Simulation summary

* monoclinic Sr2BiTaO6 in C2/m: HSE06 calculated band gap 3.4 eV